DFT results

perovskite HoVO3, element: O by r2SCAN, harmonic -> ratio of the lowest phonon gap's upper edge to its lower (1 if there is no gap) by r2SCAN 1, zero-point energy by r2SCAN 64.8 meV per atom, vibrational entropy at 298 K by r2SCAN 95.5 J/(mol K), mean frequency of O's phonons by r2SCAN 434 cm⁻¹, mean force constant of O by r2SCAN 193 N/m, root-mean-square displacement of O along one axis at 0 K by r2SCAN 0.053 Å